DFT results

trigonal In4NAsSb2 (space group No. 156) | DFT (PBEsol) | formation energy from the elements 0.15 eV per atom